First-principles data

Crystal & Space group & Functional & Unit-cell volume (Z = 2) [Å³] & Volume per atom [Å³] \\
\hline
Ca$_{4}$GeSeS$_{4}$ & I4 & DFT-HSE06 & 466.6 & 23.33 \\